DFT results

Within DFT-r2SCAN, Sr2NiPd4Sn3 (No. 115) is found to have a shear modulus μ of 17.3 GPa, an E of 48.6 GPa, a Poisson's ratio (μ) of 0.40, a theoretical density of 7.66 g/cm3, a bulk modulus −V(∂P/∂V) of 79.7 GPa and an elastic anisotropy (universal index) of 0.52.

Within DFT-r2SCAN, NiAlSi (Pnma) is found to have a shear modulus μ of 66.5 GPa, an E of 174 GPa, a Poisson's ratio (μ) of 0.31, a theoretical density of 4.58 g/cm3, a bulk modulus −V(∂P/∂V) of 150 GPa and an elastic anisotropy (universal index) of 0.16.

Mg2PtAg (No. 225) was studied in DFT-r2SCAN, where its shear modulus μ equals 36.5 GPa, its E equals 97.8 GPa, its Poisson's ratio (μ) equals 0.34, its theoretical density equals 8.81 g/cm3, its bulk modulus −V(∂P/∂V) equals 101 GPa and its elastic anisotropy (universal index) equals 3.0.

Within DFT-r2SCAN, Dy2Mn3Cu9P7 (No. 174) is found to have a shear modulus μ of 58.8 GPa, an E of 152 GPa, a Poisson's ratio (μ) of 0.29, a theoretical density of 7.17 g/cm3, a bulk modulus −V(∂P/∂V) of 120 GPa and an elastic anisotropy (universal index) of 0.07.

Cr3Mn2Ga2 (No. 166) was studied in DFT-r2SCAN, where its shear modulus μ equals 52.1 GPa, its E equals 131 GPa, its Poisson's ratio (μ) equals 0.26, its theoretical density equals 6.79 g/cm3, its bulk modulus −V(∂P/∂V) equals 91.9 GPa and its elastic anisotropy (universal index) equals 4.1.

ordered Hf0.5Ti0.5Ir2Zn (No. 123) was studied in DFT-r2SCAN, where its shear modulus μ equals 109 GPa, its E equals 283 GPa, its Poisson's ratio (μ) equals 0.30, its theoretical density equals 15.9 g/cm3, its bulk modulus −V(∂P/∂V) equals 239 GPa and its elastic anisotropy (universal index) equals 0.44.

Within DFT-r2SCAN, VRh (No. 141) is found to have a shear modulus μ of 79 GPa and an E of 212 GPa.

Within DFT-r2SCAN, BiTiNbO6 (No. 1) is found to have a shear modulus μ of 60 GPa and an E of 154 GPa.

NbVB3 (No. 63) was studied in DFT-r2SCAN, where its shear modulus μ equals 232 GPa and its E equals 550 GPa.

UZr2TaC4 (No. 160) was studied in DFT-r2SCAN, where its shear modulus μ equals 157 GPa and its E equals 382 GPa.

Li3Sc5W12Si16 (No. 1) was studied in DFT-PBEsol, where its shear modulus μ equals 106 GPa and its E equals 265 GPa.

Sc2Tc3Ni (No. 194) was studied in DFT-r2SCAN, where its shear modulus μ equals 59 GPa and its E equals 160 GPa.

Within DFT-r2SCAN, Rb2PaTaO6 (No. 74) is found to have a shear modulus μ of 62 GPa and an E of 156 GPa.

Within r2SCAN+rVV10, In2TeO6 (P321) is found to have a shear modulus μ of 68 GPa and an E of 181 GPa.

BaSiP2 (C2/c) was studied in r2SCAN+rVV10, where its shear modulus μ equals 34.1 GPa, its E equals 86.1 GPa, its Poisson's ratio (μ) equals 0.26, its theoretical density equals 3.85 g/cm3, its bulk modulus −V(∂P/∂V) equals 59.9 GPa and its elastic anisotropy (universal index) equals 0.28.

HfCuSn2 (No. 129) was studied in DFT-r2SCAN, where its shear modulus μ equals 42.8 GPa, its E equals 113 GPa, its Poisson's ratio (μ) equals 0.32, its theoretical density equals 10.1 g/cm3, its bulk modulus −V(∂P/∂V) equals 105 GPa and its elastic anisotropy (universal index) equals 0.24.